Computed values

According to HSE06 + spin-orbit coupling, Al6 C3 N2 (R3̄m, #166) has a undoped carriers of each sign (300 K) of 5.4e+16 per cm³, a undoped carriers of each sign (600 K) of 5.1e+18 per cm³ and a undoped carriers of each sign (900 K) of 2.7e+19 per cm³.

At the r²SCAN + spin-orbit coupling level, Bi2 Sb2 Se3 Te3 (R3m, #160) (remark: The undoped crystal's own electrons and holes change the coefficient by 10 μV/K or more up to 10¹⁹ per cm³ at 300 K, up to 10²⁰ at 600 K and up to 10²⁰ at 900 K, and the second set's often at heavier doping and lower temperature too. Those values hang on the gap, and on giving electrons and holes the same relaxation time. r2SCAN usually makes a gap too narrow. HSE06 gives these bands a gap of 0.06 eV) shows a undoped carriers of each sign (300 K) of 1.2e+18 per cm³, a undoped carriers of each sign (600 K) of 1.3e+19 per cm³ and a undoped carriers of each sign (900 K) of 3.8e+19 per cm³.

At the HSE06 + spin-orbit coupling level, N2 Se1 Zr2 (P6₃/mmc, #194) shows a undoped carriers of each sign (600 K) of 7.6e+14 per cm³ and a undoped carriers of each sign (900 K) of 6e+16 per cm³.

According to HSE06 + spin-orbit coupling, Se6 Te1 Ti2 (C2/m, #12) has a undoped carriers of each sign (300 K) of 1.6e+16 per cm³, a undoped carriers of each sign (600 K) of 2.2e+18 per cm³ and a undoped carriers of each sign (900 K) of 1.6e+19 per cm³.